DFT results

YScPt2 (P21/m)
functional: r2SCAN meta-GGA
cell volume: 324.0 Å³
number of atoms in the cell: 16

NaIrS$_2$ (No. 164)
functional: r²SCAN+D3(BJ)-ATM
unit cell volume: 70.75 Å³
number of atoms in the cell: 4

PrCo₁₀Pb₃C (Fmm2)
functional: DFT (PBE)
unit cell volume (Z = 8): 1765 Å³

Cr$_2$GeC MAX phase
functional: optB88-vdW
cell volume V (Z = 2): 90.40 Å³
volume per atom: 11.30 Å³

zinc-blende ZnSe (No. 216)
functional: DFT (PBEsol)
unit cell volume (Z = 4): 178.5 Å³

KNaCdS$_2$ (No. 119)
functional: r²SCAN+D3(BJ)
unit cell volume (Z = 2): 248.0 Å³

chalcopyrite CuInSe$_2$ (No. 122)
functional: r2SCAN meta-GGA
volume of the unit cell: 393.0 Å³
number of atoms in the cell: 16

Li$_{10}$Ni$_{27}$Sn$_3$O$_{40}$ (No. 1)
functional: r²SCAN+U
unit-cell volume: 733.6 Å³
number of atoms in the cell: 80